| Formula | Symmetry | Case | Functional | Remark | Result |
|---|---|---|---|---|---|
| InPd₆Ti | P4/mmm | In_Ti⁰, pure-element reservoirs, 32-atom supercell | PET-OMAD-S (machine-learned potential) | - | E_f 1.22 eV |
| PbS₃ | P2₁/m | - | r2SCAN+rVV10 shifted to the HSE06 gap | - | computed onset–gap separation (E_onset − E_gap) 0.10 eV; lowest photon energy with direct absorption coefficient α_dir ≥ 10 μm⁻¹ 1.48 eV; direct absorption coefficient at 589 nm 29 per μm; photovoltaic efficiency limit of a 0.5 μm film from direct optical transitions 17.9 % |
| In₂Pd₅Ba | Immm | - | DFT-r2SCAN | - | Im ε_inter at ħω = 0.5 eV 56; Im ε_inter at ħω = 0.75 eV 34; Im ε_inter at ħω = 1 eV 23; Im ε_inter at ħω = 1.25 eV 24; Im ε_inter at ħω = 1.5 eV 24; Im ε_inter at ħω = 2 eV 22 |
| TiCr₃Cu₂S₈ | R-3m | 300 K | DFT-r2SCAN | metallic, and in good metals electrons carry most of the heat; the lattice part leaves out scattering by electrons, so may be too high | lattice thermal conductivity κL in the a direction 9.9 W/m·K; lattice thermal conductivity along the b axis 9.9 W/m·K; κph ∥ c 8.4 W/m·K |
| Au₂SiSe₃ | Cc | - | DFT-PBEsol | doubtful | electron effective mass 0.43 mₑ |
| AgP₃Se₆ | C2 | - | HSE06 + spin-orbit coupling | - | thermopower S (undoped, best-conducting direction, 900 K) 111 uV/K; undoped Seebeck coefficient along the second-best conducting direction at 900 K -53 uV/K; zero-doping Seebeck coefficient at 900 K in the third most conductive principal direction -24 uV/K |
| AgAlBr3Cl | P1 | - | r2SCAN+rVV10 | - | EFG Vzz (Cl) 11.2 ×10²¹ V/m²; chlorine electric field gradient (EFG) asymmetry parameter 0.65; absolute value of eQV_zz/h at the chlorine nucleus 22.2 MHz; highest nuclear quadrupole resonance frequency of chlorine 11.8 MHz |
| Ag₂VO₆P | C2/m | (100)-oriented surface | DFT-r2SCAN | - | surface energy σ 0.42 J m⁻² |
| Li3PtSc3O8 | R-3m | - | r2SCAN shifted to the HSE06 gap | - | refractive index in the long-wavelength limit 2.02; electronic part of the relative permittivity (εel) 4.08; n at 589 nm 2.06; optical birefringence (λ → ∞) 0.161; birefringence (λ = 589 nm) 0.176; Abbe's number 33 |
| In₃PSb₂ | Pmm2 | - | PET-OMat-S (machine-learned potential) | - | arithmetic mean of the Voigt and Reuss shear moduli 21.61 GPa; aggregate Young's modulus Y (VRH) 55.38 GPa; Hill-averaged Poisson ratio 0.281; empirically estimated Vickers hardness 3.263 GPa; speed of sound (longitudinal, polycrystalline) 3.694 km s⁻¹; shear sound speed (polycrystalline) 2.037 km s⁻¹ |
| ScRb₃F₆ | Fm-3m | - | DFT-HSE06 | - | computed minimum direct band gap 8.30 eV; computed band-gap energy (incl. SOC) 8.29 eV |
| In₂ZnAg₂S₅ | Cm | Yb_Ag, crystallographic site 2a located at 0, 0, 0 | r2SCAN with HSE06 band edges | further charges may be stable | zero-phonon line for electron capture in charge state +2 0.93 eV; relaxation energy for electron capture in charge state +2 0.11 eV; PL peak position for radiative electron capture by the +2 charge state 0.82 eV; FWHM at 300 K of the luminescence from electron capture by a centre of charge +2 0.18 eV |